LiScWMo2O8 [Cmc21] by HSE06 => unit cell volume (52 atoms) 573.6 Å³
Li3TaO4 [C2/m, No. 12] by r2SCAN => unit cell volume (64 atoms) 597.8 Å³
ZrSiO4 [C2, No. 5] by PBE+U => unit cell volume (Z = 4) 397.4 Å³, volume per atom 16.56 Å³
Sc2InS [R-3m] by SOGGA => unit cell volume (hexagonal axes, 12 atoms) 240.9 Å³